Computed values

Compound, Space group, System, Functional, Remark, Result, lab value
thulium (Tm), -, "(001)-oriented slab, about 8 Å thick, with yttrium in place of the outermost thulium", PBEsol+U, doubtful, work function 2.9 eV, -
P21/m Pt6Si5(001) on P21/m HfS3(001), -, -, r2SCAN+rVV10, -, shortest distance across 2.33 Å; interface dipole 0.43 eV, -
orthorhombic Mn4VPtC2, "Immm, no. 71", -, DFT-PBEsol, -, energy of formation -0.3 eV/atom, -
cubic Ni2FeO4(100) slab, "Fd-3m, no. 227", slab: large, DFT-r2SCAN, -, adsorption energy of H2O by r2SCAN -1.06 eV, -
monoclinic InGaN2, "Cm, no. 8", -, DFT (LDA), doubtful: it includes the strain energy of another functional's geometry, energy of mixing from InN and GaN in the P63mc structure 54.95 meV/atom, -
monoclinic KNa3Au2Sb2, "Pm, no. 6", -, DFT-r2SCAN, -, r2SCAN gap without the coupling 0.61 eV, -
monoclinic Nb7Te12, "C2/m, no. 12", -, r2SCAN+rVV10, -, log moment slope with log volume 2.25; hydrostatic bulk modulus 45.9 GPa, -
orthorhombic SrMg2O3, "Immm, no. 71", electrons as charge carriers, r2SCAN with spin–orbit coupling, -, "highest power factor over relaxation time (with a coefficient of at least 100 microvolt per K, 300 K) 2.7 ×10¹⁰ W/(m K² s); highest power factor over relaxation time (with a coefficient of at least 100 microvolt per K, 600 K) 8.8 ×10¹⁰ W/(m K² s); highest power factor over relaxation time (with a coefficient of at least 100 microvolt per K, 900 K) 22 ×10¹⁰ W/(m K² s)", -
tetragonal La2Ni3AuAs4, "P-4m2, no. 115", -, DFT-r2SCAN, -, plasma frequency 3.24 eV; rms Fermi velocity 4.17 ×10⁵ m/s; resistivity times mean free path 21.3 ×10⁻¹⁶ Ω m²; lowest plasma frequency 2.75 eV; highest plasma frequency 3.46 eV; resistivity times mean free path along best axis 18.5 ×10⁻¹⁶ Ω m², -
TiWNi2Si2, P21/m, at 2.5 GPa, LAK, -, density of states within about 0.4 eV of the Fermi level 0.575 states/eV per atom, -
hexagonal ThRhGa, "P-62m, no. 189", -, DFT-r2SCAN, -, interband ε2 (0.5 eV) 78; interband ε2 (0.75 eV) 54; interband ε2 (1 eV) 38; interband ε2 (1.25 eV) 29; interband ε2 (1.5 eV) 27; interband ε2 (2 eV) 19, -
tetragonal Zr2CoNiSb2(110) slab, "I-42d, no. 122", t_film = 4.3 Å, HISS, -, work function 3.9 eV, -
orthorhombic Rb2ZnH4, "Pnma, no. 62", "Sr_Rb center, 4c site (0.02, 0.25, 0.18)", r2SCAN with HSE06 band edges, -, transition level above valence band (+1/-1) 4.80 eV; transition level below conduction band (+1/-1) 0.39 eV, -
monoclinic Rb2AlNp3O12, "C2/m, no. 12", -, r2SCAN+U, -, mean Bader charge (Rb) 0.92 e; mean Bader charge (Al) 2.60 e; mean Bader charge (Np) 2.91 e; mean Bader charge (O) -1.10 e, -
WO3, P-421m, -, DFT-r2SCAN, -, refractive indices for light polarised (across c) 2.336; refractive indices for light polarised (along c) 2.141, WO3 (P21/c): refractive index = 2.3
tetragonal SrRu2AsP, "I4mm, no. 107", -, DFT-r2SCAN, -, shear modulus 48.3 GPa; Young's modulus 123 GPa; Poisson ratio 0.27; density 6.88 g/cm³; hydrostatic bulk modulus 77.9 GPa; universal anisotropy index 2.0, -
orthorhombic Pr2ZrS5, "Pnma, no. 62", -, DFT-r2SCAN, -, density 5.05 g/cm³; energy above competing phases -46 meV/atom, -
orthorhombic SrPb4S5, "Immm, no. 71", -, r2SCAN+rVV10 shifted to the HSE06 gap, -, calculated onset above band gap 0.16 eV; onset of direct absorption at 10 per μm 2.30 eV; direct absorption at 589 nm 6.6 per μm; efficiency of an ideal solar cell 0.5 μm thick by direct absorption 27.8 %, -
Ca3Ag2Zn4, C2/m, -, DFT-r2SCAN, -, elastic constant (C11) 72.8 GPa; elastic constant (C12) 46.4 GPa; elastic constant (C13) 23.9 GPa; elastic constant (C22) 84.0 GPa; elastic constant (C23) 45.5 GPa; elastic constant (C33) 71.5 GPa, -
B-tantalum(V) oxide, -, Ti_Ta center, r2SCAN with HSE06 band edges, -, transition level above valence band (-1/-2) 4.38 eV; transition level below conduction band (-1/-2) 0.31 eV, -
tetragonal Ti2Ru2CoCuAl2, "P-4m2, no. 115", -, DFT-r2SCAN, -, density of states within about 0.2 eV of the Fermi level 0.460 states/eV per atom; shear modulus (Hill average) 98.51 GPa; Young's modulus (Hill average) 253.8 GPa; elastic constant C11 342.5 GPa; elastic constant C12 108.7 GPa; elastic constant C13 150.5 GPa, -
Bi2Fe2O7, P1, -, r2SCAN+U, -, density 7.71 g/cm³; states at Fermi level 0.074 per eV per atom, -
trigonal K2ZnSnBi2, "P3m1, no. 156", -, HISS, without LO-TO splitting, top optical phonon 183 cm-1, -
amorphous Te0.68Sb0.25Ge0.07, -, -, r2SCAN with HSE06's shift, a learned potential made the glass, refractive index at 1550 nm 4.872, -